Computed values

Calculations on CaAuBi in F-43m with r²SCAN+rVV10 yield a mean Bader charge (Ca) of 1.42 e, a mean Bader charge (Au) of -1.09 e and a mean Bader charge (Bi) of -0.33 e.
With r²SCAN, we obtain for non-crystalline Si$_{49}$C$_{13}$N$_{18}$H$_{20}$ (1.963 g/cc) (remark: a learned potential made the glass) a static dielectric constant of 10.304.
Calculations on Zn$_2$Rh$_4$FeSi in P4/mmm with r²SCAN yield a bulk modulus of 221 GPa.
Calculations on TaMo in P21/m with r²SCAN yield a states at the Fermi level of 0.53 per eV per atom.